DFT results

HSE06 + spin-orbit coupling run on junction between AlxGa1−xAs (x = 0.3125) and In0.3125Ga0.6875As0.8125P0.1875, pseudomorphic on GaAs(001) finished: electron barrier from the first layer into the second = -0.422 eV, hole barrier from the first layer into the second = -0.204 eV, theoretical first layer's gap = 1.72 eV, theoretical second layer's gap = 1.09 eV